First-principles data

Y2Ag2GeSi (P-6m2) by r2SCAN -> formation energy -0.62 eV atom⁻¹
Fm-3m BaTe(100) on Pm-3m Ca3SnO(100) by r2SCAN+rVV10 with HSE06 band edges -> valence-band offset (BaTe minus Ca3SnO) -2.39 eV, conduction-band offset (BaTe minus Ca3SnO) -0.586 eV
PbHf2GeO8 (I-42m) by r2SCAN -> bulk modulus K 193 GPa
beta-tungsten, at T = 600 K by r2SCAN -> third- to second-order force ratio F3/F2 in percent at classical thermal displacements 12, Γ_4ph as a percentage of Γ_total for heat-carrying phonons 11, tunnelling contribution as a percentage of thermal conductivity 2
Fe5Co intermetallic (Cmmm, #65) by r2SCAN, with independent particles -> film extinction coefficient at 193 nm 1.64, real part of the film's complex refractive index at 193 nm 0.82, thickness giving an optical density (OD) of 3 at a wavelength of 193 nm 70 nm
zinc-blende InAs (F-43m) by AM05 -> TO phonon frequency at Γ 207 cm^-1; vs expt.: zone-centre TO phonon = 220 cm⁻¹ (zincblende)
La6Ag5Au intermetallic (Cmmm, #65) by r2SCAN -> number of electrons in occupied 5d states per La atom 2.3, barycentre of the filled part of the La 5d band referenced to the Fermi energy -1.84 eV, number of electrons in occupied 4f states per La atom 0.2, barycentre of the filled part of the La 4f band referenced to the Fermi energy -1.61 eV, number of electrons in occupied 4d states per Ag atom 9.7, barycentre of the filled part of the Ag 4d band referenced to the Fermi energy -5.07 eV
Rb6NbP4 (rubidium niobium phosphide) (P63mc, #186) by HSE06 -> size of the largest magnetic moment inside any phosphorus atomic sphere 0.16 μ_B, size of the largest magnetic moment inside any niobium atomic sphere 0.11 μ_B
CaSnN2 (Pna21) by r2SCAN -> ratio of bulk to shear moduli (K/G) 2.76, vl 5.68 km s⁻¹, transverse wave speed cT 2.81 km s⁻¹, average sound speed v_avg 3.15 km s⁻¹, Debye characteristic temperature 369 K, minimum lattice thermal conductivity κ_min 0.97 W m⁻¹ K⁻¹
strontium triarsenide (SrAs3) (C2/m, #12), at the lattice parameters of BaAs3 by PBEsol -> lowest ω_opt(Γ) (< 0 if imaginary) 44.42 cm^-1
Zn0.9375Mg0.0625S0.125Se0.875–Zn0.9375Hg0.0625Se heterointerface grown on GaAs(001) by HSE06 + spin-orbit coupling -> conduction-band offset (Zn0.9375Hg0.0625Se minus Zn0.9375Mg0.0625S0.125Se0.875) -0.177 eV, valence-band offset (Zn0.9375Mg0.0625S0.125Se0.875 minus Zn0.9375Hg0.0625Se) -0.178 eV, calculated Eg(Zn0.9375Mg0.0625S0.125Se0.875) 2.43 eV, calculated Eg(Hg0.0625Zn0.9375Se) 2.07 eV
BaCuGeSi2Sr (Fmmm, #69) by r2SCAN (remark: metallic, and in good metals electrons carry most of the heat) -> κe (Wiedemann–Franz, 300 K) 11 W m⁻¹ K⁻¹, ratio of bulk to shear moduli (K/G) 1.31, vl 5.07 km s⁻¹, transverse wave speed cT 3.12 km s⁻¹, average sound speed v_avg 3.44 km s⁻¹, Debye characteristic temperature 353 K, minimum lattice thermal conductivity κ_min 0.75 W m⁻¹ K⁻¹
FTe2W (R-3m, #166) by WC -> electronic DOS in a window of about ±0.2 eV centered on the Fermi energy 0.540 states/eV per atom, mean magnitude of the group velocity on the Fermi surface 4.164 10⁵ m/s
MgIn5Sn4 intermetallic (P4/mmm, #123) by r2SCAN -> bandwidth of hyperbolic dispersion 0.00 eV, avg. Im ε_inter for λ from 800 to 2500 nm 75
Ca2Cu2ZrS5 (calcium copper zirconium sulfide) (C2/m, #12), at T = 300 K by r2SCAN -> κL along a in a single 100 nm grain 0.99 W m⁻¹ K⁻¹, b-axis κph within one 100 nm crystallite 2.3 W m⁻¹ K⁻¹, κL along c in a single 100 nm grain 0.89 W m⁻¹ K⁻¹
FeAsSe (P21/c) by r2SCAN -> one-dimensional r.m.s. amplitude of vibration of iron atoms at 298 K 0.054 Å, one-dimensional r.m.s. amplitude of vibration of arsenic atoms at 298 K 0.061 Å, one-dimensional r.m.s. amplitude of vibration of selenium atoms at 298 K 0.057 Å